PBE+D3(BJ) predicts that monoclinic NiPS3 (space group C2/m) has a volume of the unit cell (20 atoms) of 352.8 Å³.
PBE predicts that orthorhombic intermetallic Na2Mg2NiGa (space group Fmmm) has a unit cell volume of 1020 Å³ and a number of formula units Z of 8.
PBE+U predicts that monoclinic strontium cobalt tungsten oxide Sr2CoWO6 (space group P2_1/c) has a conventional cell volume of 259.4 Å³ and a number of formula units Z of 2.
PBE+D3(BJ) predicts that BiI3 (space group P-31m) has a unit cell volume of 338.1 Å³, a number of atoms in the cell of 8 and a volume per atom of 42.27 Å³.
r2SCANh predicts that orthorhombic ordered SrMg0.5Zn0.5C2N4 (space group Pban) has a volume of the conventional unit cell (32 atoms) of 415.7 Å³ and a volume per atom of 12.99 Å³.
PBE predicts that CrTa3O6 (space group P6322) has a volume of the unit cell (20 atoms) of 231.4 Å³.
HSE06 gives tetragonal intermetallic NbMo8 (space group I4/mmm) a unit cell volume (Z = 2) of 281.4 Å³.
MACE-MPA-0 (machine-learned potential) predicts that orthorhombic BaAu2GeS2Se2 (space group P2_12_12) has a unit cell volume (16 atoms) of 447.4 Å³ and a volume per atom of 27.97 Å³.
r2SCAN predicts that Zr10MoW (space group P-1) has a volume of the unit cell of 262.3 Å³ and a number of formula units Z of 1.
HSE06 predicts that Mo6SiAs (space group Pm-3) has a unit-cell volume (Z = 1) of 116.3 Å³.
r2SCAN+rVV10 gives cubic cesium calcium tin bromide Cs2CaSnBr6 (space group Fm-3m) a conventional cell volume (40 atoms) of 1510 Å³ and a volume per atom of 37.76 Å³.
LDA predicts that orthorhombic ordered ZrTe0.5S0.5 (space group Pmc2_1) has a unit cell volume (8 atoms) of 170.1 Å³.